Computed values

Calculations on NiGe (011) deposited on LaCu2 (10-11) with r2SCAN+rVV10 yield an ideal work of separation (W_sep) of 2.89 J/m^2, a shortest distance across the interface of 2.38 Å and a junction contact potential of 1.71 eV.
Calculations on Li2Se (110) deposited on CaTiO3 (100) with r2SCAN+rVV10 yield an ideal work of separation (W_sep) of 0.765 J/m^2, a shortest distance across the interface of 1.84 Å and an interface dipole of 0.217 eV.
With r2SCAN+rVV10, we obtain for AlSb (110) deposited on PbS (100) an ideal work of separation (W_sep) of 0.694 J/m^2 and a shortest distance across the interface of 2.32 Å.
Calculations on CuAl (001) deposited on CrSb (0001) with r2SCAN+rVV10 yield an ideal work of separation (W_sep) of 2.93 J/m^2, a shortest distance across the interface of 2.52 Å and a junction contact potential of 1.02 eV.
With r2SCAN+rVV10, we obtain for Fd-3m Si(100) on I41/a CaMoO4(001) an ideal work of separation (W_sep) of 1.44 J/m^2, a shortest distance across the interface of 1.66 Å and an interface dipole of 0.345 eV.
With r2SCAN+rVV10, we obtain for AlGaN2 (100) [wurtzite (11-20)] deposited on cubic ZnS (110) an ideal work of separation (W_sep) of 0.896 J/m^2, a shortest distance across the interface of 2.00 Å and an interface dipole of -0.170 eV.
With r2SCAN+rVV10, we obtain for Cu3Sn (001) deposited on Sr2TiO4 (110) (remark: this method failed a lab check: work of separation) an ideal work of separation (W_sep) of 0.72 J/m^2.
Calculations on V3B2 (100) deposited on InGaZnO4 (11-20) with r2SCAN+rVV10 (remark: this method failed a lab check: work of separation) yield an ideal work of separation (W_sep) of 3.41 J/m^2.
Calculations on TiGe2 (010) deposited on PdCu3 (111) with r2SCAN+rVV10 yield an ideal work of separation (W_sep) of 2.85 J/m^2, a shortest distance across the interface of 2.32 Å and a junction contact potential of -0.285 eV.
Calculations on MgF2 (101) (rutile structure) covered by RuAl (110) with r2SCAN+rVV10 (remark: this method failed a lab check: a work of adhesion's change between two substrates) yield a separation work of 0.57 J/m^2, a W_adh (upper limit 2 × metal surface energy) of 0.57 J/m^2 and a θc of 142 deg.
With r2SCAN+rVV10, we obtain for CaCO3 (10−14) (calcite structure) covered by Tl (0001) (remark: this method failed a lab check: a work of adhesion's change between two substrates) a separation work of 0.340 J/m^2, a W_adh (upper limit 2 × metal surface energy) of 0.336 J/m^2 and a θc of 106 deg.
With r2SCAN+rVV10, we obtain for MgO (100) deposited on Ca4Al6O13 (100), fit 2 an ideal work of separation (W_sep) of 1.37 J/m^2, a shortest distance across the interface of 1.74 Å and an interface dipole of 1.31 eV.
Calculations on Ti2AlC (0001) deposited on AlN (0001)B, fit 2 with r2SCAN+rVV10 (remark: this method failed a lab check: work of separation) yield an ideal work of separation (W_sep) of 5.09 J/m^2.
With r2SCAN+rVV10, we obtain for MoP (10-10) deposited on AlAs (110) (remark: this method failed a lab check: work of separation) an ideal work of separation (W_sep) of 1.14 J/m^2.
Calculations on SiB3 (010) deposited on LaSF (001) with r2SCAN+rVV10 yield an ideal work of separation (W_sep) of 0.770 J/m^2, a shortest distance across the interface of 2.21 Å and an interface dipole of 0.148 eV.
Calculations on Sb2S3 (100) deposited on BaMg2As2 (0001) with r2SCAN+rVV10 yield an ideal work of separation (W_sep) of 0.478 J/m^2, a shortest distance across the interface of 2.50 Å and an interface dipole of 0.620 eV.
With r2SCAN+rVV10, we obtain for WSi2 (001) deposited on HfS2 (0001) (remark: this method failed a lab check: work of separation) an ideal work of separation (W_sep) of 0.77 J/m^2.
With r2SCAN+rVV10, we obtain for LaTe (100) deposited on MoSe2 (0001) (remark: this method failed a lab check: work of separation) an ideal work of separation (W_sep) of 0.556 J/m^2.
With r2SCAN+rVV10, we obtain for PdAs2 (111) deposited on SrZn2As2 (0001) (remark: this method failed a lab check: work of separation) an ideal work of separation (W_sep) of 1.37 J/m^2.
Calculations on TiB2 (0001) deposited on Sb2S3 (100) with r2SCAN+rVV10 (remark: this method failed a lab check: work of separation) yield an ideal work of separation (W_sep) of 3.38 J/m^2.
Calculations on Al2TiO5 (010) deposited on SrMoO4 (101) with r2SCAN+rVV10 yield an ideal work of separation (W_sep) of 0.82 J/m^2, a shortest distance across the interface of 1.91 Å and an interface dipole of 2.05 eV.
With r2SCAN+rVV10, we obtain for Tc (0001) deposited on TiSi (210), fit 3 an ideal work of separation (W_sep) of 4.21 J/m^2, a shortest distance across the interface of 2.37 Å and a junction contact potential of 0.257 eV.
Calculations on MoB (110) (α-MoB structure) covered by Au (001) with r2SCAN+rVV10 yield a separation work of 2.66 J/m^2, a W_adh (upper limit 2 × metal surface energy) of 2.66 J/m^2, a θc of 25 deg and an interfacial distance of 1.80 Å.
With r2SCAN+rVV10, we obtain for LiNbO3 (11-20) deposited on triclinic HfZrO4 (110) [baddeleyite (110)] an ideal work of separation (W_sep) of 2.11 J/m^2, a shortest distance across the interface of 2.00 Å and an interface dipole of 1.25 eV.
With r2SCAN+rVV10, we obtain for Y(0001) on NbB(010) (CrB structure) a separation work of 3.32 J/m^2, a W_adh (upper limit 2 × metal surface energy) of 2.42 J/m^2, a θc of 0 deg and an interfacial distance of 2.25 Å.
With r2SCAN+rVV10, we obtain for La2O2Te (102) deposited on La2O2Se (01-11) an ideal work of separation (W_sep) of 0.79 J/m^2, a shortest distance across the interface of 2.45 Å and an interface dipole of -0.14 eV.
Calculations on NaScO2 (10-14) deposited on hexagonal MoTe2 (0001), fit 2 with r2SCAN+rVV10 yield an ideal work of separation (W_sep) of 0.391 J/m^2, a shortest distance across the interface of 3.21 Å and an interface dipole of -0.276 eV.
With r2SCAN+rVV10, we obtain for I41/amd YSi2(001) on Pm-3m NiAl(110) an ideal work of separation (W_sep) of 2.44 J/m^2, a shortest distance across the interface of 2.31 Å and a junction contact potential of -0.32 eV.
Calculations on Pbcn Mo2C(101) on Pbcn W2C(101), fit 2 with r2SCAN+rVV10 yield an ideal work of separation (W_sep) of 7.10 J/m^2, a shortest distance across the interface of 2.09 Å and a junction contact potential of 0.187 eV.
Calculations on CuGaSe2 (110) deposited on BeTe (110) with r2SCAN+rVV10 yield an ideal work of separation (W_sep) of 1.16 J/m^2, a shortest distance across the interface of 2.21 Å and an interface dipole of 0.0608 eV.
Calculations on V3B2 (201) deposited on InGaP2 (112) [zincblende (110)] with r2SCAN+rVV10 (remark: this method failed a lab check: work of separation) yield an ideal work of separation (W_sep) of 2.55 J/m^2.
Calculations on ThN (100) deposited on SrBi2O4 (100) with r2SCAN+rVV10 (remark: this method failed a lab check: work of separation) yield an ideal work of separation (W_sep) of 2.78 J/m^2.